| Crystal | Space group | Method | Remark | Result |
|---|---|---|---|---|
| HfPd$_2$ | I4/mmm, #139 | DFT (r2SCAN) | - | unit-cell volume (Z = 2) 100.7 Å³ |
| Ti$_6$ZnAl | Pm$\bar{3}$, #200 | HSEsol | - | unit-cell volume (8 atoms) 126.7 Å³ |
| Rb$_2$KCrO$_4$ | C2/m, #12 | r²SCAN+U | - | unit-cell volume (Z = 4) 604.2 Å³; volume per atom 18.88 Å³ |
| orthorhombic perovskite CsCaI$_3$ | - | DFT (r2SCAN) | - | unit-cell volume 923.0 Å³; number of formula units Z 4 |
| MnCoPdNi | Pmm2, #25 | DFT (PBE) | - | unit-cell volume 51.29 Å³; number of atoms in the cell 4; volume per atom 12.82 Å³ |
| Ni$_3$SSe$_2$ | P3m1, #156 | DFT (PBE) | - | unit-cell volume 209.1 Å³; number of formula units Z 2; volume per atom 17.42 Å³ |
| 2H-NbS2 | P63/mmc | GFN1-xTB (tight binding) | doubtful: it relaxed to a cell whose proportions differ from the given one's by over 8% | unit-cell volume (6 atoms) 93.67 Å³; volume per atom 15.61 Å³ |
| NaBa$_4$SiS$_4$ | I$\bar{4}$, #82 | r²SCANh | - | unit-cell volume (Z = 8) 2534 Å³; volume per atom 31.67 Å³ |